With r2SCAN meta-GGA, we obtain for tetragonal PdNi₂Cd₃ (space group P4/mmm) a cell volume (6 atoms) of 92.44 Å³ and a volume per atom of 15.41 Å³.

Calculations on tetragonal Ge₂SiC (space group P4̄m2) with DFT (PBE) yield a cell volume (Z = 1) of 68.05 Å³.

Calculations on α-quartz SiO2 (space group P3221) with DFT (PBEsol) yield a cell volume (Z = 3) of 116.1 Å³.

With AM05, we obtain for trigonal sodium sulphite (Na₂SO₃) (space group P3̄) a cell volume of 163.4 Å³ and a number of formula units Z of 2.

With HSE06 hybrid DFT, we obtain for orthorhombic SrSn₂Te₃ (space group Immm) a cell volume (Z = 2) of 410.6 Å³.

Calculations on 3R β-copper thiocyanate with r2SCAN+rVV10 yield a cell volume (hexagonal axes) of 199.6 Å³ and a number of atoms in the cell of 12.

Calculations on cubic Li₃Zn₃GaAs₄ (space group P4̄3m) with r2SCAN meta-GGA yield a cell volume (Z = 1) of 200.5 Å³ and a volume per atom of 18.23 Å³.

Calculations on monoclinic Rb₃AlO₃ (space group P2₁/c) with r2SCAN meta-GGA yield a cell volume of 565.3 Å³ and a number of formula units Z of 4.

Calculations on rhombohedral BaIr₂Ni (space group R3̄m) with DFT-LDA yield a cell volume (hexagonal axes, 12 atoms) of 264.6 Å³.

Calculations on tetragonal InAlP₂ (space group P4̄m2) with r2SCAN+rVV10 yield a cell volume of 91.12 Å³ and a number of formula units Z of 1.

Calculations on orthorhombic ordered Mg₀.₇₅Hg₀.₂₅O (space group Imm2) with PET-MAD-S 1.6+D3(BJ) (machine-learned potential) yield a cell volume of 198.8 Å³ and a number of atoms in the cell of 16.

Calculations on cubic lanthanum hexaboride (LaB₆) (space group Pm3̄m) with revPBE+D3 yield a cell volume (7 atoms) of 69.72 Å³.

With PBEsol+D3, we obtain for tetragonal NaAgC₂ (space group P4/mmm) a cell volume of 70.94 Å³ and a number of formula units Z of 1.

Calculations on hexagonal VMoSe₄ (space group P6̄m2) with rVV10 yield a cell volume of 127.8 Å³, a number of atoms in the cell of 6 and a volume per atom of 21.30 Å³.

Calculations on trigonal Ba₃AgBi₂O₉ (space group P3̄m1) with r2SCAN meta-GGA yield a cell volume of 232.5 Å³, a number of formula units Z of 1 and a volume per atom of 15.50 Å³.

Calculations on ilmenite-type cadmium titanium oxide with DFT (PBE) yield a cell volume (hexagonal axes) of 365.4 Å³ and a number of atoms in the cell of 30.

With r2SCAN+rVV10, we obtain for triclinic InReS₃ (space group P1̄) a cell volume (60 atoms) of 1295 Å³.

Calculations on niobium metal (Nb) with DFT-LDA yield a cell volume of 34.09 Å³ and a number of atoms in the cell of 2.

Calculations on orthorhombic KAuS₂ (space group Pmmm) with DFT (PBEsol) yield a cell volume (Z = 1) of 103.1 Å³.

With BEEF-vdW, we obtain for trigonal Al₃N₂As (space group P3m1) a cell volume of 83.83 Å³, a number of atoms in the cell of 6 and a volume per atom of 13.97 Å³.

Calculations on orthorhombic barium monoferrite (BaFe₂O₄) (space group Cmc2₁) with r2SCAN meta-GGA yield a cell volume of 861.8 Å³ and a number of formula units Z of 8.

Calculations on Hg2Zn4S3Se3 (space group P3m1) with r2SCAN meta-GGA yield a cell volume (Z = 1) of 278.8 Å³.

With r2SCAN meta-GGA, we obtain for cubic TiMoCu (space group F4̄3m) a cell volume (Z = 4) of 215.3 Å³.

Calculations on tetragonal Ag₃CuS₂ (space group I4₁/a) with r2SCAN meta-GGA yield a cell volume (48 atoms) of 923.5 Å³.

With DFT (PBEsol), we obtain for tetragonal ScTiFe₂ (space group P4/mmm) a cell volume (Z = 1) of 53.82 Å³.

Calculations on galena (PbS) (space group Fm-3m) with r2SCAN meta-GGA yield a cell volume (8 atoms) of 211.5 Å³.

With r2SCAN meta-GGA, we obtain for tetragonal ThPb (space group I4₁/amd) a cell volume of 246.3 Å³ and a number of atoms in the cell of 8.

With r2SCAN meta-GGA, we obtain for TiZr5C6 (space group C2/m) a cell volume of 303.2 Å³ and a number of atoms in the cell of 24.

With DFT (PBE), we obtain for aluminium nitride (AlN) a cell volume of 42.49 Å³ and a number of atoms in the cell of 4.

With r2SCAN meta-GGA, we obtain for rhombohedral Co₄MnSe₄ (space group R3m) a cell volume (hexagonal axes) of 541.4 Å³ and a number of atoms in the cell of 27.

Calculations on monoclinic Lu₃CuAg₂O₆ (space group C2/m) with r2SCAN+rVV10 yield a cell volume of 361.4 Å³ and a number of atoms in the cell of 24.

With optB88-vdW, we obtain for orthorhombic strontium tetraborate (SrB₄O₇) (space group Pmn2₁) a cell volume of 203.8 Å³ and a number of formula units Z of 2.